Compound & Space group & Case & Functional & Remark & ΔE$_f$ [eV/atom] \\
\hline
orthorhombic K3 S2 Se2 Ta1 & Fmm2, no. 42 & - & PET-OMAD-S (machine-learned potential) & - & -1.17 \\
orthorhombic Ca1 Se3 Sr2 & Immm, no. 71 & - & r²SCAN+rVV10 & - & -2.36 \\
KTlSiS3 & C2/m & - & r²SCAN+rVV10 & - & -1.00 \\
tetragonal Ga1 P1 Ru2 & P4/mmm, no. 123 & - & rev-vdW-DF2 & - & -0.36 \\
orthorhombic As2 K2 Li1 Mn1 & Ibam, no. 72 & - & r²SCAN+rVV10 & - & -0.67 \\
hexagonal Al2 P2 Sr1 & P6$_3$/mmc, no. 194 & - & r²SCAN+D3(BJ) & - & -0.86 \\
orthorhombic Al1 C1 O4 & Ama2, no. 40 & - & r²SCAN+rVV10 & - & -1.86 \\
In2AlGaS6 & P1 & - & PBEsol & - & -0.71 \\
orthorhombic In3 Ir2 Y1 Zr2 & Amm2, no. 38 & - & r²SCAN & - & -0.72 \\
POBr & P4/nmm & - & OFR2 & doubtful: it includes the strain energy of another functional's geometry & -0.54 \\
monoclinic Bi1 Hf2 Rh2 Sb1 & Pm, no. 6 & - & r²SCAN & - & -0.90 \\
tetragonal Ag1 Ba1 Sb2 Zn1 & I$\bar{4}$m2, no. 119 & - & r²SCAN+rVV10 & - & -0.54 \\
Ti2GaSi & Amm2 & - & r²SCAN & - & -0.64 \\
monoclinic Al1 F1 N2 O6 & C2/c, no. 15 & - & r²SCAN+rVV10 & - & -1.23 \\
tetragonal O19 Y2 Zr8 & P$\bar{4}$m2, no. 115 & - & r²SCAN & - & -3.69 \\
orthorhombic Au3 Sn1 Sr4 & Pmm2, no. 25 & - & PET-OMat-S (machine-learned potential) & - & -0.72 \\
rhombohedral Cd2 Ti3 & R$\bar{3}$m, no. 166 & - & PET-OMat-S (machine-learned potential) & - & 0.10 \\
trigonal Al2 C2 Hf3 Ta1 & P$\bar{3}$m1, no. 164 & P-3m1 order with 0% unlike pairs & PBEsol & - & -0.68 \\
ScTa2Ru & Immm & - & PBEsol & - & -0.25 \\
rhombohedral Ba2 Cs1 I1 O6 & R$\bar{3}$, no. 148 & - & r²SCAN & - & -1.84 \\
monoclinic Cs1 Li2 Rb1 Se4 Sn1 & P2, no. 3 & - & r²SCAN+D3(BJ) & - & -1.21 \\
monoclinic Ag2 Cd1 F6 Tl2 & C2/m, no. 12 & - & r²SCAN & - & -1.75 \\
Sr2Pd3PtGa4 & P-4m2 & - & r²SCAN & - & -0.79 \\
tetragonal Au4 Ca2 Ga3 Mg1 & P$\bar{4}$m2, no. 115 & - & HSE06 & doubtful: it includes the strain energy of another functional's geometry & -0.58 \\